We ran PBEsol+DMFT on a slab model of the (111) surface of VRu3 (around 9 angstroms thick, outermost ruthenium swapped out for nickel) and found that its electronic heat capacity coefficient γ is 15.436 mJ/(mol K²).

We ran r²SCAN on LaIrPdAs2 (space group P4/nmm) and found that its energy above hull is 0.0 meV/atom, its cohesive energy is 5.20 eV/atom, its states at Fermi level is 0.38 per eV per atom, its unenhanced Sommerfeld coefficient is 4.50 mJ/(mol K²), its density is 10.13 g/cm³ and its formation energy with spin-orbit coupling is -1.014 eV/atom.

When Mg2AgAlTe4 (space group I-42m) is calculated with r²SCAN, the lowest optical phonon at the zone centre (negative if imaginary) is 40.84 cm⁻¹, the mean linear thermal expansion coefficient at 300 K is 6.515 10⁻⁶/K, the mean Grüneisen parameter at 300 K is 0.676, the heat capacity at constant pressure at 300 K is 188.88 J/(mol K) and the entropy at 298.15 K is 319.92 J/(mol K).

We ran PET-OMAD-S (machine-learned potential) on rock salt indium mononitride (InN) and found that its mean linear thermal expansion coefficient at 300 K is 12.80 10⁻⁶/K, its mean Grüneisen parameter at 300 K is 2.350, its heat capacity at constant pressure at 300 K is 43.72 J/(mol K) and its entropy at 298.15 K is 48.22 J/(mol K). When InN (hexagonal, P63mc) is measured, the standard entropy is 43.5 J/(mol K) (298 K). When InN (wurtzite, P63mc) is measured, the linear thermal expansion coefficient is 3.8 10⁻⁶/K (298 K) and the heat capacity is 41.2 J/(mol K) (300 K).

When VRhSb (space group F-43m) (P = 2.5 GPa) is calculated with PBEsol+DMFT, the electronic heat capacity coefficient γ is 26.868 mJ/(mol K²).

When Au2ZnGa8 (space group C2/m) is calculated with r²SCAN, the energy above hull is 122 meV/atom, the cohesive energy is 2.82 eV/atom, the states at Fermi level is 0.29 per eV per atom, the unenhanced Sommerfeld coefficient is 7.6 mJ/(mol K²), the density is 8.18 g/cm³ and the formation energy with spin-orbit coupling is -0.008 eV/atom.

When MgAu4Zn3 (space group P4/mmm) is calculated with r²SCAN, the energy above hull is 7 meV/atom, the cohesive energy is 2.80 eV/atom, the states at Fermi level is 0.24 per eV per atom, the unenhanced Sommerfeld coefficient is 4.48 mJ/(mol K²), the density is 13.06 g/cm³ and the formation energy with spin-orbit coupling is -0.331 eV/atom.

We ran GGA-PBEsol on CdHg2S3 (space group I-4m2) and found that its lowest optical phonon at the zone centre (negative if imaginary) is 26.18 cm⁻¹, its mean linear thermal expansion coefficient at 300 K is 3.031 10⁻⁶/K, its mean Grüneisen parameter at 300 K is 0.359, its heat capacity at constant pressure at 300 K is 140.34 J/(mol K) and its entropy at 298.15 K is 247.38 J/(mol K).

When La2Ga2Si (space group Cmcm) is calculated with PBEsol, harmonic, the ratio of the lowest phonon gap's upper edge to its lower (1 if there is no gap) by PBEsol is 1.1, the zero-point energy by PBEsol is 26.8 meV per atom and the vibrational entropy at 298 K by PBEsol is 188.5 J/(mol K).

We ran PBEsol+DMFT on TiAu5 (space group P-62m) and found that its electronic heat capacity coefficient γ is 13.674 mJ/(mol K²).

We ran PET-OMAD-S (machine-learned potential) on NbAl (space group P-6m2) and found that its entropy at 298.15 K is 57.04 J/(mol K).

We ran r²SCAN+rVV10 on B1 muriate of potash (KCl) and found that its isochoric heat capacity (50 K) is 20.6 J/(mol K), its isochoric heat capacity (100 K) is 38.2 J/(mol K), its isochoric heat capacity (200 K) is 46.4 J/(mol K), its isochoric heat capacity (298 K) is 48.4 J/(mol K), its isochoric heat capacity (600 K) is 49.4 J/(mol K) and its isochoric heat capacity (1000 K) is 49.8 J/(mol K). Measurements on KCl (Fm-3m) find a heat capacity of 51.3 J/(mol K) (298 K).

We ran r²SCAN on Ga4PAs2Sb (space group P-42m) and found that its lowest optical phonon at the zone centre (negative if imaginary) is 77.20 cm⁻¹, its mean linear thermal expansion coefficient at 300 K is 6.107 10⁻⁶/K, its mean Grüneisen parameter at 300 K is 0.776, its heat capacity at constant pressure at 300 K is 185.20 J/(mol K) and its entropy at 298.15 K is 257.60 J/(mol K).

We ran r²SCAN+rVV10 on Mg(NO3)2·2H2O (space group P21/c) and found that its vibrational entropy (50 K) is 16 J/(mol K), its vibrational entropy (100 K) is 61 J/(mol K), its vibrational entropy (200 K) is 153 J/(mol K), its vibrational entropy (298 K) is 226 J/(mol K), its vibrational entropy (600 K) is 399 J/(mol K) and its vibrational entropy (1000 K) is 550 J/(mol K).

When BaNi2Si (space group P6_3/mmc) is calculated with PBEsol+DMFT, the electronic heat capacity coefficient γ is 8.988 mJ/(mol K²).

When ScGa2AlO6 (space group C2/c) is calculated with r²SCAN, the isochoric heat capacity (50 K) is 15 J/(mol K), the isochoric heat capacity (100 K) is 58 J/(mol K), the isochoric heat capacity (200 K) is 133 J/(mol K), the isochoric heat capacity (298 K) is 178 J/(mol K), the isochoric heat capacity (600 K) is 227 J/(mol K) and the isochoric heat capacity (1000 K) is 241 J/(mol K).

When In5As3Se3 (space group P31m) is calculated with r²SCAN, harmonic, at constant volume, the harmonic heat capacity at 298 K by r2SCAN is 263 J/(mol K).

When Cd2Zn (space group Fm-3m) is calculated with r²SCAN, harmonic, at constant volume, the harmonic heat capacity at 298 K by r2SCAN is 73.2 J/(mol K).

We ran r²SCAN+rVV10 on ReBr2Cl3 (space group P-1) and found that its energy above hull is 0.0 meV/atom, its cohesive energy is 3.14 eV/atom, its states at Fermi level is 0.49 per eV per atom, its unenhanced Sommerfeld coefficient is 6.96 mJ/(mol K²), its density is 4.84 g/cm³ and its formation energy with spin-orbit coupling is -0.654 eV/atom.

We ran a learned potential, harmonic, at constant volume, without any electrons' part, on a structure that the potential relaxed and DFT didn't on K4Ag4BrF15 (space group Cm) and found that its harmonic heat capacity at 298 K by a learned potential is 516 J/(mol K).

When TiCuB (space group Cmcm) is calculated with r²SCAN, the energy above hull is 0.0 meV/atom, the cohesive energy is 5.56 eV/atom, the states at Fermi level is 0.33 per eV per atom, the unenhanced Sommerfeld coefficient is 2.37 mJ/(mol K²) and the density is 6.27 g/cm³.

We ran r²SCAN on MgZr2Ni2 (space group P4/mbm) and found that its energy above hull is 0.0 meV/atom, its cohesive energy is 4.85 eV/atom, its states at Fermi level is 0.64 per eV per atom, its unenhanced Sommerfeld coefficient is 7.50 mJ/(mol K²) and its density is 6.30 g/cm³.

When Pt2Te (space group P6_3/mmc) is calculated with r²SCAN, the vibrational entropy (50 K) is 18.9 J/(mol K), the vibrational entropy (100 K) is 51.9 J/(mol K), the vibrational entropy (200 K) is 97.5 J/(mol K), the vibrational entropy (298 K) is 126.3 J/(mol K), the vibrational entropy (600 K) is 177.6 J/(mol K) and the vibrational entropy (1000 K) is 215.7 J/(mol K).

When vanadium(IV) sulfide (VS2) (space group Fd-3m) is calculated with PBEsol+DMFT, the electronic heat capacity coefficient γ is 7.701 mJ/(mol K²).

We ran r²SCAN+rVV10 on Cr2Te2IBr (space group Pmm2) and found that its energy above hull is 24 meV/atom, its cohesive energy is 3.19 eV/atom, its states at Fermi level is 0.17 per eV per atom, its unenhanced Sommerfeld coefficient is 2.34 mJ/(mol K²), its density is 5.55 g/cm³ and its formation energy with spin-orbit coupling is -0.611 eV/atom.

When Mg3AgGa12 (space group P4/mmm) is calculated with r²SCAN, the energy above hull is 93 meV/atom, the cohesive energy is 2.63 eV/atom, the states at Fermi level is 0.32 per eV per atom, the unenhanced Sommerfeld coefficient is 11.8 mJ/(mol K²) and the density is 5.94 g/cm³.

We ran r²SCAN on Sr2PtGa (space group P2_1/m) and found that its energy above hull is 11 meV/atom, its cohesive energy is 3.76 eV/atom, its states at Fermi level is 0.51 per eV per atom, its unenhanced Sommerfeld coefficient is 4.80 mJ/(mol K²), its density is 6.30 g/cm³ and its formation energy with spin-orbit coupling is -0.714 eV/atom.

We ran PBEsol+DMFT on the (0 0 1) surface of HoNiGe2 (space group Cmcm) (4.1 Å thick) and found that its electronic heat capacity coefficient γ is 9.116 mJ/(mol K²).

When LaYGeSe (space group R3m) is calculated with r²SCAN+rVV10, the energy above hull is 39 meV/atom, the cohesive energy is 5.48 eV/atom, the states at Fermi level is 0.14 per eV per atom, the unenhanced Sommerfeld coefficient is 1.36 mJ/(mol K²) and the density is 5.78 g/cm³.

We ran PET-OMat, harmonic, on a structure that the potential relaxed and DFT didn't on GdIrO3 (space group Cmcm) and found that its ratio of the lowest phonon gap's upper edge to its lower (1 if there is no gap) by a learned potential is 1.1, its zero-point energy by a learned potential is 60.9 meV per atom and its vibrational entropy at 298 K by a learned potential is 107.0 J/(mol K).

We ran r²SCAN+U+rVV10 on CsW3Cl9 (space group P-3) and found that its isochoric heat capacity (50 K) is 104 J/(mol K), its isochoric heat capacity (100 K) is 195 J/(mol K), its isochoric heat capacity (200 K) is 276 J/(mol K), its isochoric heat capacity (298 K) is 300 J/(mol K), its isochoric heat capacity (600 K) is 317 J/(mol K) and its isochoric heat capacity (1000 K) is 322 J/(mol K).

When Cr3N (space group P6_322) ((0001) plane strained biaxially by -4.5%) is calculated with PBEsol+DMFT, the electronic heat capacity coefficient γ is 10.348 mJ/(mol K²).